Simulation summary

According to HSE06 with spin–orbit coupling, holes in α-SrCN2 (space group Pnma) has a highest power factor over relaxation time (300 K) of 13 ×10¹⁰ W/(m K² s), a highest power factor over relaxation time (600 K) of 42 ×10¹⁰ W/(m K² s) and a highest power factor over relaxation time (900 K) of 60 ×10¹⁰ W/(m K² s).

At the HSE06 with spin–orbit coupling level, holes in Ba3Bi2TeO9 (space group P-3c1) shows a highest power factor over relaxation time (300 K) of 17 ×10¹⁰ W/(m K² s), a highest power factor over relaxation time (600 K) of 25 ×10¹⁰ W/(m K² s) and a highest power factor over relaxation time (900 K) of 29 ×10¹⁰ W/(m K² s).